## rhombohedral SnMnF₆ (0001) surface (R3̄, no. 148), terminated by a half layer of Mn over 3 F, from the bulk band edges
r2SCAN+U results
surface ionisation energy: 8.35 eV

## Ba3Al3As5 (R-3c), Ba vacancy, site 12c at 0 0 0.1, in the growth that favours it most
r2SCAN+rVV10 with HSE06 band edges results
formation energy (charge 0, Fermi level at VBM): 2.09 eV
formation energy (charge -1, Fermi level at VBM): 2.16 eV
formation energy (charge -2, Fermi level at VBM): 2.47 eV